Computed values

We ran DFT-LDA on SrRhAl4Si2 in No. 123 and found that its volume of the conventional unit cell (8 atoms) is 142.0 Å³ and its volume per atom is 17.75 Å³.

We ran r2SCAN-L on SbNO in I212121 and found that its unit cell volume (Z = 4) is 235.6 Å³ and its volume per atom is 19.63 Å³.